Calculated properties

TaCr2 (space group Fd-3m) | Eliashberg theory (on r²SCAN's linear response, with PBEsol's spin-orbit correction) | coherence length without defects in r2SCAN, with any correction for spin-orbit coupling 30 nm | product of λ and the phonons' mean square energy in r2SCAN, with any correction for spin-orbit coupling 493 meV² | logarithmic mean energy of the phonons that couple in r2SCAN, with any correction for spin-orbit coupling 21.3 meV